First-principles data

Within r2SCAN meta-GGA, hexagonal Rh6NbZr in P6_3/mmc is found to have a total spin moment of 0.00 μB/formula unit.
Within r2SCAN meta-GGA, B27 HfB is found to have a total spin moment of 0.00 μB/formula unit.